Simulation summary

compound	space group	theory	result
BaBiCaO6Ta	Cm	GW (G₀W₀@HSE06)	theoretical smallest valence-to-conduction band gap at the same k-point 4.256 eV
Y4AsPS2	P2/m	r2SCAN	ρλ along the worst axis 19.1 ×10⁻¹⁶ Ω m²